Computed values

Ti$_5$Si$_3$(10$\bar{1}$1)/Si(001) interface with S substituted for Si, sheet concentration of 1.69×10¹⁴ atoms/cm²
functional: HSE06
remark: another sort of site lies lower; a lone dopant may differ; an idealized interface; the same calculation in r2SCAN failed its lab check
n-SBH shift relative to the undoped interface: 0.03 eV

C_Si substitutional impurity at the Pt$_2$Si(001)∥Si(001) interface, sheet concentration of 1.69×10¹⁴ atoms/cm²
functional: r2SCAN
remark: another sort of site lies lower; a lone dopant may differ; an idealized interface; this method failed its lab check
n-SBH shift relative to the undoped interface: 0.10 eV

WSi$_2$(110)/Si(111) interface with Sn substituted for Si, sheet concentration of 0.49×10¹⁴ atoms/cm²
functional: r2SCAN
remark: an idealized interface; this method failed its lab check
n-SBH shift relative to the undoped interface: -0.03 eV

NiSi(212)/Si(001) interface with Ga substituted for Si, sheet concentration of 0.56×10¹⁴ atoms/cm²
functional: r2SCAN
remark: an idealized interface; this method failed its lab check
n-SBH shift relative to the undoped interface: 0.01 eV

NiGe(212)/Ge(001) interface with Ga substituted for Ge, sheet concentration of 0.78×10¹⁴ atoms/cm²
functional: r2SCAN
remark: the Fermi level reaches a band edge; an idealized interface; this method failed its lab check
n-SBH shift relative to the undoped interface: 0.01 eV

TiSi(010)/Si(110) interface with As substituted for Si, sheet concentration of 0.8×10¹⁴ atoms/cm²
functional: r2SCAN
remark: an idealized interface; this method failed its lab check
n-SBH shift relative to the undoped interface: 0.03 eV